DFT results

formula & space group & theory & result \\
\hline
USi$_{3}$ & Pm$\bar{3}$m & rVV10 & unit cell volume (4 atoms) 66.88 Å³ \\
K2AgBi & Cmcm & MACE-MPA-0 (machine-learned potential) & unit cell volume 586.3 Å³; number of formula units Z 4 \\
GaBO$_{3}$ & P6$_{3}$22 & HSE06 & unit cell volume (10 atoms) 87.20 Å³; volume per atom 8.720 Å³ \\
tetragonal Pb$_{2}$CsCl$_{5}$ & I4/mcm & r²SCAN & unit cell volume (Z = 4) 997.8 Å³ \\
CdHgSTe & R3m & PET-OMat-S (machine-learned potential) & unit cell volume (hexagonal axes) 378.8 Å³; number of formula units Z 3; volume per atom 31.57 Å³ \\
TiAg$_{3}$Se$_{4}$ & P$\bar{4}$3m & r2SCAN+rVV10 & unit cell volume 232.4 Å³; number of atoms in the cell 8 \\
LiInO & P4/mmm & SevenNet-l3i5 (machine-learned potential) & unit cell volume (3 atoms) 40.37 Å³ \\
AuPS2 & Cm & HSE06+D3(BJ) & unit cell volume (Z = 2) 164.8 Å³; volume per atom 20.60 Å³ \\